DFT results

According to r²SCAN, TiPN3 (P-1) has a conduction-band effective mass of 0.75 m_0.
According to r2SCAN+U, V<sub>4</sub>Ga<sub>2</sub>O<sub>9</sub> (C2/c) has a conduction-band effective mass of 5.60 m_0.